{"formula": "SSe4Sn2TeZr", "sg": "Cm", "xc": "r²SCAN+D3(BJ)", "mean distance from S to its 3 nearest neighbours [Å]": 2.594, "mean distance from Te to its 3 nearest neighbours [Å]": 2.951}